Calculated properties

DFT-r2SCAN run on hexagonal FeInMg₃N₄ (space group P6₃mc, No. 186) finished: net moment = 0.00 μB/atom
DFT-r2SCAN run on HfV2Fe9 (space group R-3m) finished: net moment = 1.34 μB/atom